DFT results

- YCdAsO (P4/nmm), light: lamp, lifetime: 1, gap: HSE06, bands: semilocal, shift: 0.3: HSE06, with r2SCAN's spin-orbit correction and a shift set by hand (remark: with an input set by hand) calculated bandgap of the PV cell absorber 1.72 eV
- zinc-blende GaAs (F-43m): HSE06, with r2SCAN's spin-orbit correction calculated bandgap of the PV cell absorber 1.34 eV [measured: band gap = 1.43 eV (zincblende)]